Simulation summary

r2SCAN gives the (001) TiHf₅N₆ surface (space group No. 12) (terminated by half a plane of Hf₂Ti, with 3 N beneath) a specific surface energy of 2.85 J m-2. r2SCAN+rVV10 gives the (001) surface of ZnSnSbP (space group I212121) (remark: may be polar) a specific surface energy of 0.80 J m-2. r2SCAN predicts that the (21-30) ZnPCl surface (space group No. 194) (remark: may be polar) has a specific surface energy of 0.47 J m-2. HSE06 predicts that the (11-20) ordered K₁.₅Na₁.₅Bi surface (space group No. 156) (film 5.6 angstroms in thickness) has a specific surface energy of 0.22 J m-2. r2SCAN predicts that the (100) Zn₂K₃F₇ surface (space group No. 139) (Zn2K3F7-terminated, with Zn2K3F7 beneath) has a specific surface energy of 0.47 J m-2. r2SCAN+rVV10 gives the (401) Bi₃NaO₈ surface (space group No. 12) (remark: may be polar) a specific surface energy of 0.84 J m-2. r2SCAN gives the (11-20) surface of Cs2Rb3KTa2O8 (space group R3) (remark: perhaps lowered by a distortion) a specific surface energy of 0.23 J m-2. r2SCAN+SOC gives the (001) surface of Ti5Se4 (space group I4/m) (6.9 Å film) (remark: doubtful: it includes the strain energy of another functional's geometry) a specific surface energy of 1.35 J m-2.